Simulation summary

We ran DFT-r2SCAN on CuNiSe<sub>4</sub> in P2<sub>1</sub>/c and found that its smallest selenium–selenium separation d<sub>min</sub> is 2.36 Å, its Ni–Se nearest-neighbor distance is 2.51 Å and its Cu–Se nearest-neighbor distance is 2.55 Å.

When Pt<sub>2</sub>RhGa in P4/mmm is calculated with DFT-r2SCAN, the smallest platinum–platinum separation d<sub>min</sub> is 2.71 Å and the Rh–Ga nearest-neighbor distance is 2.71 Å.

We ran r2SCAN+U on Ba<sub>3</sub>YFe<sub>2</sub>O<sub>9</sub> in P3m1 and found that its Fe–O nearest-neighbor distance is 1.81 Å, its Y–O nearest-neighbor distance is 2.14 Å and its Ba–O nearest-neighbor distance is 2.76 Å.

When BiClF<sub>2</sub> in Cmcm is calculated with r2SCAN+rVV10, the Bi–F nearest-neighbor distance is 2.38 Å and the Bi–Cl nearest-neighbor distance is 2.84 Å.

When TlBiP<sub>2</sub>S<sub>7</sub> in P2<sub>1</sub>/c is calculated with DFT-r2SCAN, the P–S nearest-neighbor distance is 2.01 Å, the Bi–S nearest-neighbor distance is 2.79 Å and the Tl–S nearest-neighbor distance is 3.27 Å.

We ran DFT-r2SCAN on Ce2N2H in P-3m1 and found that its Ce–N nearest-neighbor distance is 2.31 Å and its Ce–H nearest-neighbor distance is 2.73 Å.

When C<sub>14</sub>H<sub>14</sub>O<sub>2</sub>S<sub>2</sub> in P-1 is calculated with r2SCAN+rVV10, the C–H nearest-neighbor distance is 1.08 Å, the smallest carbon–carbon separation d<sub>min</sub> is 1.37 Å, the C–O nearest-neighbor distance is 1.37 Å and the C–S nearest-neighbor distance is 1.74 Å.

We ran DFT-r2SCAN on Ca2CoRh2Ir2B4 in Fmmm and found that its Co–B nearest-neighbor distance is 2.02 Å, its Rh–B nearest-neighbor distance is 2.14 Å, its Ir–B nearest-neighbor distance is 2.18 Å and its Ca–B nearest-neighbor distance is 2.97 Å.

When CsMgMnCl<sub>6</sub> in C2 is calculated with r2SCAN+U+rVV10, the Mn–Cl nearest-neighbor distance is 2.31 Å, the Mg–Cl nearest-neighbor distance is 2.41 Å and the Cs–Cl nearest-neighbor distance is 3.41 Å.

We ran DFT-r2SCAN on Pd<sub>3</sub>PtAs<sub>8</sub> in R-3 and found that its smallest arsenic–arsenic separation d<sub>min</sub> is 2.42 Å, its Pd–As nearest-neighbor distance is 2.51 Å and its Pt–As nearest-neighbor distance is 2.51 Å.

We ran DFT-r2SCAN on La<sub>3</sub>Ni<sub>2</sub>PdSn<sub>3</sub> in P-62m and found that its Pd–Sn nearest-neighbor distance is 2.84 Å, its Ni–Sn nearest-neighbor distance is 2.85 Å and its La–Ni nearest-neighbor distance is 3.08 Å.

When CaLa<sub>5</sub> in P4/mmm is calculated with DFT-r2SCAN, the smallest lanthanum–lanthanum separation d<sub>min</sub> is 3.71 Å and the smallest calcium–calcium separation d<sub>min</sub> is 3.78 Å.